First-principles data

Formula & Symmetry & Method & Mean plasma frequency [eV] \\
\hline
triclinic Cs3Te2Se2 & No. 2 & r2SCAN+rVV10, from the Fermi surface & 2.15 \\